{"formula": "intermetallic LiSrMgAu₂", "sg": "I4̄m2, tetragonal", "xc": "r2SCAN", "absorption cross section per unit volume of a small sphere in water from 400 to 700 nm [μm²/μm³]": 38, "absorption cross section per unit volume of a small sphere in water from 700 to 1350 nm [μm²/μm³]": 5.6}